Task: estimate the DFT-r2SCAN result for Ag2CuPO4 [P1] (remark: signs depend on the cell's orientation).
Answer: r22 (ionic) 5.20 pm/V, r61 (ionic) 0.13 pm/V, r11 (ionic) -0.95 pm/V, r43 (ionic) 2.08 pm/V, r62 (ionic) 0.90 pm/V and r51 (ionic) -0.55 pm/V

Q: What does DFT-r2SCAN give for Ca4ZnO5 [I4] (remark: signs depend on the cell's orientation)?
A: The r33 (ionic) is -2.12 pm/V, the r51 (ionic) is 0.17 pm/V, the r41 (ionic) is 0.03 pm/V and the r13 (ionic) is -0.04 pm/V.

Q: What does DFT-r2SCAN give for SrCaCr₂O₈ [I-4m2, No. 119] (remark: signs depend on the cell's orientation)?
A: The r13 (ionic) is 0.82 pm/V and the r51 (ionic) is 0.62 pm/V.

Q: What does DFT-r2SCAN give for Mg₂CdS₃ [Fdd2, No. 43] (remark: signs depend on the cell's orientation)?
A: The r13 (ionic) is -0.20 pm/V, the r23 (ionic) is 0.13 pm/V, the r42 (ionic) is 0.07 pm/V, the r51 (ionic) is -0.07 pm/V and the r33 (ionic) is 0.01 pm/V.

Task: estimate the DFT-r2SCAN result for CuCo4GaS8 [F-43m] (remark: signs depend on the cell's orientation).
Answer: r41 (ionic) -0.13 pm/V

Q: What does DFT-r2SCAN give for Ti₃SnO₈ [P2, No. 3] (remark: signs depend on the cell's orientation)?
A: The r41 (ionic) is 6.41 pm/V, the r22 (ionic) is 4.89 pm/V, the r63 (ionic) is 3.65 pm/V, the r43 (ionic) is 2.14 pm/V, the r12 (ionic) is 2.12 pm/V and the r61 (ionic) is 1.48 pm/V.